Simulation summary

- La3Pt2Zn2Si4 [Immm, No. 71]: r²SCAN Im ε_inter at ħω = 3 eV 14, Im ε_inter at ħω = 5 eV 8.4
- DyCo2B2 [I4/mmm, No. 139]: r²SCAN Im ε_inter at ħω = 0.5 eV 19, Im ε_inter at ħω = 0.75 eV 20, Im ε_inter at ħω = 1 eV 31, Im ε_inter at ħω = 1.25 eV 25, Im ε_inter at ħω = 1.5 eV 17, Im ε_inter at ħω = 2 eV 17
- LaHfIr2Al [I-4m2, No. 119]: r²SCAN Im ε_inter at ħω = 3 eV 14, Im ε_inter at ħω = 5 eV 8.9
- half-Heusler LiAuSb: r²SCAN Im ε_inter at ħω = 0.5 eV 11, Im ε_inter at ħω = 0.75 eV 11, Im ε_inter at ħω = 1 eV 17, Im ε_inter at ħω = 1.25 eV 6.6, Im ε_inter at ħω = 1.5 eV 3.7, Im ε_inter at ħω = 2 eV 1.5
- Sc2SnN [R-3m, No. 166]: r²SCAN Im ε_inter at ħω = 0.5 eV 47, Im ε_inter at ħω = 0.75 eV 34, Im ε_inter at ħω = 1 eV 30, Im ε_inter at ħω = 1.25 eV 23, Im ε_inter at ħω = 1.5 eV 18, Im ε_inter at ħω = 2 eV 14
- KHPo [Pm, No. 6]: r2SCAN+rVV10 Im ε_inter at ħω = 3 eV 0.22, Im ε_inter at ħω = 5 eV 6.8
- K2In3Cl8 [C2/m]: r2SCAN+rVV10 Im ε_inter at ħω = 3 eV 0.35, Im ε_inter at ħω = 5 eV 2.5
- Ir5CuGa4 [P4/mmm, No. 123]: r²SCAN Im ε_inter at ħω = 3 eV 15, Im ε_inter at ħω = 5 eV 7.2
- La6Ru2Ag [C2/m, No. 12]: r²SCAN Im ε_inter at ħω = 0.5 eV 84, Im ε_inter at ħω = 0.75 eV 62, Im ε_inter at ħω = 1 eV 39, Im ε_inter at ħω = 1.25 eV 33, Im ε_inter at ħω = 1.5 eV 24, Im ε_inter at ħω = 2 eV 22
- Au2Zn2In [I4/mmm, No. 139]: r²SCAN Im ε_inter at ħω = 3 eV 7.9, Im ε_inter at ħω = 5 eV 4.0
- Ca6Zn5Al [Cmmm, No. 65]: r²SCAN Im ε_inter at ħω = 0.5 eV 71, Im ε_inter at ħω = 0.75 eV 23, Im ε_inter at ħω = 1 eV 11, Im ε_inter at ħω = 1.25 eV 6.9, Im ε_inter at ħω = 1.5 eV 5.4, Im ε_inter at ħω = 2 eV 11
- CaCuBi2 [P4/nmm]: r2SCAN+rVV10 Im ε_inter at ħω = 0.5 eV 106, Im ε_inter at ħω = 0.75 eV 58, Im ε_inter at ħω = 1 eV 26, Im ε_inter at ħω = 1.25 eV 12, Im ε_inter at ħω = 1.5 eV 5.9, Im ε_inter at ħω = 2 eV 3.8
- Sr2Pt3Cu [R-3m, No. 166]: r²SCAN Im ε_inter at ħω = 0.5 eV 26, Im ε_inter at ħω = 0.75 eV 24, Im ε_inter at ħω = 1 eV 31, Im ε_inter at ħω = 1.25 eV 30, Im ε_inter at ħω = 1.5 eV 23, Im ε_inter at ħω = 2 eV 21
- UFeSi [Pnma, No. 62]: r²SCAN Im ε_inter at ħω = 3 eV 16, Im ε_inter at ħω = 5 eV 11
- PdPtAg4 [Pmmm, No. 47]: r²SCAN Im ε_inter at ħω = 0.5 eV 43, Im ε_inter at ħω = 0.75 eV 30, Im ε_inter at ħω = 1 eV 18, Im ε_inter at ħω = 1.25 eV 16, Im ε_inter at ħω = 1.5 eV 16, Im ε_inter at ħω = 2 eV 15
- YAu8Zn2 [C2/m, No. 12]: r²SCAN Im ε_inter at ħω = 0.5 eV 87, Im ε_inter at ħω = 0.75 eV 57, Im ε_inter at ħω = 1 eV 51, Im ε_inter at ħω = 1.25 eV 48, Im ε_inter at ħω = 1.5 eV 41, Im ε_inter at ħω = 2 eV 21
- Ca2MgNi4As3 [P-4m2, No. 115]: r²SCAN Im ε_inter at ħω = 0.5 eV 57, Im ε_inter at ħω = 0.75 eV 28, Im ε_inter at ħω = 1 eV 22, Im ε_inter at ħω = 1.25 eV 16, Im ε_inter at ħω = 1.5 eV 16, Im ε_inter at ħω = 2 eV 11
- YMg5Ni2 [Immm, No. 71]: r²SCAN Im ε_inter at ħω = 0.5 eV 91, Im ε_inter at ħω = 0.75 eV 50, Im ε_inter at ħω = 1 eV 32, Im ε_inter at ħω = 1.25 eV 23, Im ε_inter at ħω = 1.5 eV 19, Im ε_inter at ħω = 2 eV 18
- Zr8Bi2S [C2/m, No. 12]: r²SCAN Im ε_inter at ħω = 0.5 eV 62, Im ε_inter at ħω = 0.75 eV 39, Im ε_inter at ħω = 1 eV 31, Im ε_inter at ħω = 1.25 eV 26, Im ε_inter at ħω = 1.5 eV 25, Im ε_inter at ħω = 2 eV 20
- LaAu11Ga [C2/m]: r²SCAN Im ε_inter at ħω = 3 eV 10, Im ε_inter at ħω = 5 eV 5.5
- CrMnNiGa [F-43m]: r²SCAN Im ε_inter at ħω = 0.5 eV 29, Im ε_inter at ħω = 0.75 eV 16, Im ε_inter at ħω = 1 eV 13, Im ε_inter at ħω = 1.25 eV 16, Im ε_inter at ħω = 1.5 eV 25, Im ε_inter at ħω = 2 eV 16
- Nb12MoSn3 [Pmmm]: r²SCAN Im ε_inter at ħω = 0.5 eV 127, Im ε_inter at ħω = 0.75 eV 78, Im ε_inter at ħω = 1 eV 58, Im ε_inter at ħω = 1.25 eV 49, Im ε_inter at ħω = 1.5 eV 40, Im ε_inter at ħω = 2 eV 27
- Ca2MgAu4Si3 [P-4m2, No. 115]: r²SCAN Im ε_inter at ħω = 3 eV 13, Im ε_inter at ħω = 5 eV 5.9
- ScZrPd2 [P4/mmm]: r²SCAN Im ε_inter at ħω = 0.5 eV 63, Im ε_inter at ħω = 0.75 eV 25, Im ε_inter at ħω = 1 eV 15, Im ε_inter at ħω = 1.25 eV 17, Im ε_inter at ħω = 1.5 eV 13, Im ε_inter at ħω = 2 eV 5.9
- Zr2As5 [Cmcm]: r2SCAN+rVV10 Im ε_inter at ħω = 0.5 eV 102, Im ε_inter at ħω = 0.75 eV 42, Im ε_inter at ħω = 1 eV 22, Im ε_inter at ħω = 1.25 eV 17, Im ε_inter at ħω = 1.5 eV 13, Im ε_inter at ħω = 2 eV 18
- FeCoPdPt [I-4m2, No. 119]: r²SCAN Im ε_inter at ħω = 0.5 eV 31, Im ε_inter at ħω = 0.75 eV 18, Im ε_inter at ħω = 1 eV 22, Im ε_inter at ħω = 1.25 eV 31, Im ε_inter at ħω = 1.5 eV 36, Im ε_inter at ħω = 2 eV 32
- KRu2P2 [I4/mmm, No. 139]: r²SCAN Im ε_inter at ħω = 0.5 eV 2.0, Im ε_inter at ħω = 0.75 eV 4.8, Im ε_inter at ħω = 1 eV 7.5, Im ε_inter at ħω = 1.25 eV 10, Im ε_inter at ħω = 1.5 eV 9.4, Im ε_inter at ħω = 2 eV 7.3
- BaMgZn2 [Pnma, No. 62]: r²SCAN Im ε_inter at ħω = 0.5 eV 95, Im ε_inter at ħω = 0.75 eV 60, Im ε_inter at ħω = 1 eV 37, Im ε_inter at ħω = 1.25 eV 26, Im ε_inter at ħω = 1.5 eV 21, Im ε_inter at ħω = 2 eV 14
- LaNiAl9 [P63/mmc]: r²SCAN Im ε_inter at ħω = 0.5 eV 130, Im ε_inter at ħω = 0.75 eV 105, Im ε_inter at ħω = 1 eV 69, Im ε_inter at ħω = 1.25 eV 60, Im ε_inter at ħω = 1.5 eV 53, Im ε_inter at ħω = 2 eV 33
- Na3Sr(BO3)2 [P-3m1]: r²SCAN Im ε_inter at ħω = 3 eV 0.00, Im ε_inter at ħω = 5 eV 0.31
- Ca2Pt4AuGa3 [P-4m2, No. 115]: r²SCAN Im ε_inter at ħω = 3 eV 9.5, Im ε_inter at ħω = 5 eV 5.6
- Sr2NiGe3 [Pmm2, No. 25]: r²SCAN Im ε_inter at ħω = 0.5 eV 14, Im ε_inter at ħω = 0.75 eV 15, Im ε_inter at ħω = 1 eV 17, Im ε_inter at ħω = 1.25 eV 13, Im ε_inter at ħω = 1.5 eV 15, Im ε_inter at ħω = 2 eV 14